Computed values

defect chalcopyrite ZnGa₂Se₄ (space group I4̄) by the study of doping limits (r2SCAN+rVV10, against HSE06's band edges) → n-type doping limit (E_CBM − EF) 0.52 eV, p-type Fermi-level pinning energy above the valence-band maximum 0.64 eV